Calculations on ZnHgSeTe [P3m1] with DFT-PBE yield a conventional cell volume (4 atoms) of 120.0 Å³.
With vdW-DF3-opt2, we obtain for trigonal Be8SeO7 [P3m1, #156] a conventional cell volume of 129.1 Å³ and a number of formula units Z of 1.
Calculations on trigonal Hg2Zn2V2O9 [P-3c1, #165] with PBE+U yield a conventional cell volume (30 atoms) of 404.1 Å³.
Calculations on tetragonal La2SbO2 [I4/mmm, #139] with SevenNet-l3i5 (machine-learned potential) yield a conventional cell volume of 231.6 Å³ and a number of formula units Z of 2.
With rev-vdW-DF2, we obtain for trigonal TiP2O6F2 [P-3, #147] a conventional cell volume (11 atoms) of 143.6 Å³.
Calculations on monoclinic Ba4CaU3O12 [C2/m, #12] with r2SCAN+U yield a conventional cell volume (80 atoms) of 1351 Å³.
With DFT-r2SCAN, we obtain for tetragonal TaCrPd6 [P4/mmm, #123] a conventional cell volume (Z = 1) of 120.5 Å³ and a volume per atom of 15.06 Å³.
Calculations on tetragonal BaPbRhGe2 [I4mm, #107] with DFT-PBEsol yield a conventional cell volume (10 atoms) of 231.4 Å³.